r²SCAN+rVV10 shifted to the HSE06 gap predicts that C4H12AlF5N10 [Fdd2] has an index of refraction for a-polarized light (589 nm) of 1.67, a b-axis refractive index at 589 nm of 1.71 and a refractive index along the c axis at 589 nm of 1.52.

r²SCAN+rVV10 shifted to the HSE06 gap gives K2TlIrBr6 [R-3] a no(589 nm) of 2.19 and a refractive index along the c axis at 589 nm of 2.13.

r²SCAN+rVV10 shifted to the HSE06 gap gives ordered Cs0.5Rb0.5CaP [P4mm] a no(589 nm) of 2.56 and a refractive index along the c axis at 589 nm of 2.58.

r²SCAN shifted to the HSE06 gap gives Fr3OsH7 [Fmm2] an index of refraction for a-polarized light (589 nm) of 1.99, a b-axis refractive index at 589 nm of 2.03 and a refractive index along the c axis at 589 nm of 1.98.

r²SCAN shifted to the HSE06 gap gives LiVN2 [Pna21] an index of refraction for a-polarized light (589 nm) of 3.35, a b-axis refractive index at 589 nm of 3.15 and a refractive index along the c axis at 589 nm of 3.22.

r²SCAN shifted to the HSE06 gap predicts that RbPO2F2 [Pnma] has an index of refraction for a-polarized light (589 nm) of 1.44, a b-axis refractive index at 589 nm of 1.49 and a refractive index along the c axis at 589 nm of 1.45.

r²SCAN shifted to the HSE06 gap gives Cu2MgO4 [I41/amd] a no(589 nm) of 2.63 and a refractive index along the c axis at 589 nm of 1.82.

r²SCAN+rVV10 shifted to the HSE06 gap predicts that RbSH (rubidium hydrosulfide) [R3m] has a no(589 nm) of 1.73 and a refractive index along the c axis at 589 nm of 1.72.

r²SCAN+U shifted to the HSE06 gap predicts that KLiMnO2 [C2/m] has an index of refraction for a-polarized light (589 nm) of 1.82, a refractive index at 589 nm for light polarized at 3° to b of 1.84 and a refractive index at 589 nm approximately along c* of 1.84.

r²SCAN+U shifted to the HSE06 gap gives Na3Cd2UO6 [C2/m] a refractive index at 589 nm approximately along c* of 1.91, a b-axis refractive index at 589 nm of 1.99 and a n (λ = 589 nm, E at 3° to a) of 1.99.

r²SCAN shifted to the HSE06 gap gives Li2MnN2 [P-3m1] a no(589 nm) of 3.82 and a refractive index along the c axis at 589 nm of 2.86.

r²SCAN+rVV10 shifted to the HSE06 gap gives ordered K1.5Na0.5PaTe3 [C2/m] an index of refraction at 589 nm for light polarized perpendicular to the ab-plane of 2.29, a b-axis refractive index at 589 nm of 2.44 and an index of refraction for a-polarized light (589 nm) of 2.45.

r²SCAN+rVV10 shifted to the HSE06 gap predicts that Mg2TeS [R3m] has a no(589 nm) of 2.27 and a refractive index along the c axis at 589 nm of 2.28.

r²SCAN+rVV10 shifted to the HSE06 gap predicts that Tl3YCl6 [C2] has an index of refraction at 589 nm for light polarized perpendicular to the ab-plane of 1.86, a b-axis refractive index at 589 nm of 1.92 and an index of refraction for a-polarized light (589 nm) of 1.92.

r²SCAN+rVV10 shifted to the HSE06 gap predicts that Ga2TeSeS [Cc] has a 589 nm index of refraction with vibration direction approximately normal to (100) of 2.81, a b-axis refractive index at 589 nm of 2.82 and a 589 nm refractive index for polarization 10° off the c-axis of 2.91.

r²SCAN shifted to the HSE06 gap gives NaGeO(AsO4) [C2/c] an index of refraction for a-polarized light (589 nm) of 1.79, a b-axis refractive index at 589 nm of 1.82 and an index of refraction at 589 nm for light polarized perpendicular to the ab-plane of 1.84.

r²SCAN shifted to the HSE06 gap + spin-orbit coupling gives Li2PbGeCl6 [R3] a no(589 nm) of 2.04 and a refractive index along the c axis at 589 nm of 2.02.

r²SCAN+rVV10 shifted to the HSE06 gap gives C4H8Li2N8O10 [P-1] a n (λ = 589 nm, E at 26° to a) of 1.47, a refractive index at 589 nm for light polarized at 46° to b of 1.93 and a 589 nm refractive index for polarization 45° off the c-axis of 2.08.

r²SCAN shifted to the HSE06 gap predicts that SrZnF4 [Cmc21] has an index of refraction for a-polarized light (589 nm) of 1.49, a b-axis refractive index at 589 nm of 1.48 and a refractive index along the c axis at 589 nm of 1.49. In experiments on SrZnF4 (I41/a), the refractive index is 1.455 (at 589 nm, in the basal plane) and the refractive index is 1.446 (at 589 nm, along c).

r²SCAN+rVV10 shifted to the HSE06 gap predicts that C5H11N2O5P [P-1] has a n (λ = 589 nm, E at 28° to a) of 1.50, a 589 nm refractive index for polarization 32° off the c-axis of 1.68 and a refractive index at 589 nm for light polarized at 48° to b of 1.88.

r²SCAN+rVV10 shifted to the HSE06 gap gives C14H18N3OP [Cmc21] an index of refraction for a-polarized light (589 nm) of 1.94, a b-axis refractive index at 589 nm of 1.77 and a refractive index along the c axis at 589 nm of 1.68.

r²SCAN+rVV10 shifted to the HSE06 gap predicts that BiInSe3 [Pnma] has an index of refraction for a-polarized light (589 nm) of 4.15, a b-axis refractive index at 589 nm of 4.22 and a refractive index along the c axis at 589 nm of 4.36.

r²SCAN shifted to the HSE06 gap predicts that Ho4TiO4Se4 [C2/m] has a b-axis refractive index at 589 nm of 1.93, a 589 nm refractive index for polarization 8° off the c-axis of 2.55 and a 589 nm index of refraction with vibration direction approximately normal to (100) of 2.62.

r²SCAN+rVV10 shifted to the HSE06 gap gives Rb3Pm2ErS6 [C2/m] an index of refraction at 589 nm for light polarized perpendicular to the ab-plane of 2.18, a b-axis refractive index at 589 nm of 2.30 and an index of refraction for a-polarized light (589 nm) of 2.30.